Simulation summary

Compound; Symmetry; Method; Result
ZrCuGe; Pnma; r2SCAN; "colour parameter L* 75; a* 0.00; b* coordinate in CIELAB colour space 3; metric chroma C*ab 3"
La2Rh2Ga; Immm; r2SCAN; "colour parameter L* 74; a* 3; b* coordinate in CIELAB colour space -2; metric chroma C*ab 3"
PaPuGa6; P-6m2; r2SCAN; "colour parameter L* 81; a* 1; b* coordinate in CIELAB colour space 4; metric chroma C*ab 4"
Mg2Pt3Cu2; Cmmm; r2SCAN; "colour parameter L* 81; a* -1; b* coordinate in CIELAB colour space 1; metric chroma C*ab 2"
BaRuN3; Cmcm; r2SCAN; "colour parameter L* 77; a* 1; b* coordinate in CIELAB colour space 7; metric chroma C*ab 7"
BaRhCuZn; R3m; r2SCAN; "colour parameter L* 79; a* -4; b* coordinate in CIELAB colour space 3; metric chroma C*ab 5"
ordered Hf0.5Zr0.5Zn3; P-6m2; r2SCAN; "colour parameter L* 77; a* -1; b* coordinate in CIELAB colour space 3; metric chroma C*ab 3"
Y4ScAg; P4/mmm; r2SCAN; "colour parameter L* 75; a* 1; b* coordinate in CIELAB colour space 0.00; metric chroma C*ab 1"
Nb2PdSe2S4; C2/m; r2SCAN+rVV10; "colour parameter L* 66; a* 1; b* coordinate in CIELAB colour space -2; metric chroma C*ab 3"
Ta3C; R-3m; r2SCAN; "colour parameter L* 75; a* 2; b* coordinate in CIELAB colour space -1; metric chroma C*ab 2"
Ba3Mg2Ag7; R-3m; r2SCAN; "colour parameter L* 88; a* -2; b* coordinate in CIELAB colour space 5; metric chroma C*ab 5"
CaInAl; Pnma; r2SCAN; "colour parameter L* 82; a* -2; b* coordinate in CIELAB colour space -2; metric chroma C*ab 3"
TiFeCoZn; Pmmm; r2SCAN; "colour parameter L* 80; a* -2; b* coordinate in CIELAB colour space -1; metric chroma C*ab 3"
HfNb; P4/nmm; r2SCAN; "colour parameter L* 78; a* 5; b* coordinate in CIELAB colour space 6; metric chroma C*ab 8"
UTaB4; P6/mmm; r2SCAN; "colour parameter L* 79; a* 1; metric chroma C*ab 2"
ScAl2Sn; I4/mmm; r2SCAN; "colour parameter L* 86; a* -4; b* coordinate in CIELAB colour space 1; metric chroma C*ab 4"
Au6Zn7; R-3m; r2SCAN; "colour parameter L* 88; a* 1; b* coordinate in CIELAB colour space 0.00; metric chroma C*ab 1"
Y3Au4Ga7; C2/m; r2SCAN; "colour parameter L* 83; a* 1; b* coordinate in CIELAB colour space 6; metric chroma C*ab 6"
Ti2Pd2Zn; P4/mbm; r2SCAN; "colour parameter L* 83; a* -3; b* coordinate in CIELAB colour space 7; metric chroma C*ab 7"
Sc4PtAgAu2; R-3m; r2SCAN; "colour parameter L* 70; a* 9; b* coordinate in CIELAB colour space 17; metric chroma C*ab 19"
Hf4PdCuP2; Pm; r2SCAN; "colour parameter L* 71; a* 3; b* coordinate in CIELAB colour space 2; metric chroma C*ab 4"
La5YAl6; Immm; r2SCAN; "colour parameter L* 81; a* 2; b* coordinate in CIELAB colour space -5; metric chroma C*ab 5"
SrCaMg; I4mm; r2SCAN; "colour parameter L* 85; a* 2; b* coordinate in CIELAB colour space 13; metric chroma C*ab 14"
ordered Ba0.5Ca0.5Cu5; Pmmm; r2SCAN; "colour parameter L* 81; a* 1; b* coordinate in CIELAB colour space 6; metric chroma C*ab 6"
CsCl-type LiPd; -; r2SCAN; "colour parameter L* 80; a* -1; b* coordinate in CIELAB colour space 2; metric chroma C*ab 3"
BaPd2SnSb; P4/nmm; r2SCAN; "colour parameter L* 75; a* 6; b* coordinate in CIELAB colour space 11; metric chroma C*ab 13"
RhIn4; P4/mmm; r2SCAN; "colour parameter L* 80; a* 5; b* coordinate in CIELAB colour space -3; metric chroma C*ab 6"
ZrPd2P2; P-3m1; r2SCAN; "colour parameter L* 72; a* 3; b* coordinate in CIELAB colour space -3; metric chroma C*ab 4"
Nb2IrSi2; C2/m; r2SCAN; "colour parameter L* 78; a* 1; b* coordinate in CIELAB colour space 1; metric chroma C*ab 2"
WAl2; P6422; r2SCAN; "colour parameter L* 72; a* 5; b* coordinate in CIELAB colour space 16; metric chroma C*ab 17"
LiFeP; P4/nmm; r2SCAN; "colour parameter L* 73; a* -1; b* coordinate in CIELAB colour space 0.00; metric chroma C*ab 1"
PuAu2Zn3; P6/mmm; r2SCAN; "colour parameter L* 82; a* 2; b* coordinate in CIELAB colour space 8; metric chroma C*ab 8"